| compound | space group | case | measured | method | result |
|---|---|---|---|---|---|
| CaRhH7 | Cm, No. 8 | - | - | r2SCAN | ρ_calc 2.94 g/cm3; E_compound − E_competing phases 66 meV per atom; atomization energy per atom 2.96 eV/atom |
| CsNaRu3As3 | P4mm, No. 99 | - | - | r²SCAN+rVV10 | ρ_calc 6.38 g/cm3; E_compound − E_competing phases 33 meV per atom; atomization energy per atom 4.34 eV/atom; density of states at the Fermi level 0.33 per eV per atom |
| CsRh4Zn2P2 | P4/mmm, No. 123 | - | - | r2SCAN | ρ_calc 7.31 g/cm3; E_compound − E_competing phases 47 meV per atom; atomization energy per atom 4.21 eV/atom; density of states at the Fermi level 0.28 per eV per atom |
| KTi2F7 | Amm2, No. 38 | - | - | r²SCAN+U | ρ_calc 3.62 g/cm3 |
| VGa3 | I4/mmm, No. 139 | - | - | PBE | ρ_calc 7.25 g/cm3; E_compound − E_competing phases 53 meV per atom; atomization energy per atom 3.47 eV/atom; density of states at the Fermi level 0.25 per eV per atom |
| DyAl2Ge2 | P-3m1, No. 164 | - | - | r2SCAN | ρ_calc 5.85 g/cm3; E_compound − E_competing phases -46 meV per atom; density of states at the Fermi level 0.29 per eV per atom |
| CsSrGaH6 | F-43m, No. 216 | - | - | r²SCAN+rVV10 | ρ_calc 3.31 g/cm3; E_compound − E_competing phases 246 meV per atom; atomization energy per atom 2.37 eV/atom |
| ThNbN3 | R3c, No. 161 | - | - | r2SCAN | ρ_calc 9.09 g/cm3; atomization energy per atom 6.94 eV/atom |
| AuScO2 | R-3m, No. 166 | - | - | r²SCAN+rVV10 | ρ_calc 8.33 g/cm3; E_compound − E_competing phases 28 meV per atom; atomization energy per atom 5.89 eV/atom |
| ordered Fe3Ge0.5Si0.5 | P4/mmm, No. 123 | - | - | r2SCAN | ρ_calc 7.80 g/cm3; E_compound − E_competing phases 28 meV per atom; atomization energy per atom 4.68 eV/atom; density of states at the Fermi level 0.61 per eV per atom |
| TlCuTa2Se4 | R3m, No. 160 | - | - | r2SCAN | ρ_calc 9.28 g/cm3; atomization energy per atom 4.69 eV/atom; density of states at the Fermi level 0.26 per eV per atom |
| Na3HTe | P63/mmc, No. 194 | - | - | r2SCAN | ρ_calc 3.10 g/cm3; E_compound − E_competing phases 24 meV per atom; atomization energy per atom 2.34 eV/atom |
| Cs2Zr3O7 | P-421m, No. 113 | - | - | r²SCAN+rVV10 | ρ_calc 4.02 g/cm3; E_compound − E_competing phases 239 meV per atom; atomization energy per atom 6.31 eV/atom |
| KCu3S2 | C2/m | - | density 4.46 g/cm³ (CsAg3S2 type, X-ray density, X-ray diffraction) | PBE | ρ_calc 4.43 g/cm3; E_compound − E_competing phases 56 meV per atom; atomization energy per atom 3.40 eV/atom |
| Li2PtH2 | Immm, No. 71 | - | - | r2SCAN | ρ_calc 7.10 g/cm3; E_compound − E_competing phases -28 meV per atom; density of states at the Fermi level 0.07 per eV per atom |
| Dy2Rh2Sn | P4/mbm | - | - | PBE | ρ_calc 10.18 g/cm3; E_compound − E_competing phases 69 meV per atom; density of states at the Fermi level 0.79 per eV per atom |
| CsFeMoBr6 | C2, No. 5 | - | - | r²SCAN+U | ρ_calc 4.28 g/cm3; E_compound − E_competing phases 142 meV per atom |
| IrZnAl | Fdd2, No. 43 | - | - | r2SCAN | ρ_calc 11.50 g/cm3; E_compound − E_competing phases 69 meV per atom; atomization energy per atom 4.69 eV/atom; density of states at the Fermi level 0.08 per eV per atom |
| CaSnS2 | P4/nmm, No. 129 | - | - | r²SCAN+rVV10 | ρ_calc 3.90 g/cm3; E_compound − E_competing phases 63 meV per atom; atomization energy per atom 4.40 eV/atom |
| LaIrP | P213, No. 198 | - | - | r2SCAN | ρ_calc 9.58 g/cm3; atomization energy per atom 6.17 eV/atom; density of states at the Fermi level 0.43 per eV per atom |
| Mo4CrGeB2 | I4/mcm | no spin | - | r2SCAN | ρ_calc 8.94 g/cm3; atomization energy per atom 5.58 eV/atom; density of states at the Fermi level 0.657 per eV per atom |
| NaAlSiS4 | I-4, No. 82 | - | - | LDA | ρ_calc 2.32 g/cm3 |
| NaTl2GaF6 | P21 | - | - | r2SCAN | ρ_calc 6.39 g/cm3; E_compound − E_competing phases 61 meV per atom; atomization energy per atom 3.89 eV/atom |
| CsBaZn2Sb4 | P4mm, No. 99 | - | - | r²SCAN+rVV10 | ρ_calc 5.75 g/cm3; E_compound − E_competing phases 46 meV per atom; atomization energy per atom 2.73 eV/atom; density of states at the Fermi level 0.30 per eV per atom |